DFT results

* B2 GaRu (space group Pm-3m): PBE+SOC unit cell volume (Z = 1) 27.80 Å³
* V2Mn4GeSi (space group I4mm): MACE-MPA-0 (machine-learned potential) unit cell volume 378.2 Å³, number of formula units Z 4, volume per atom 11.82 Å³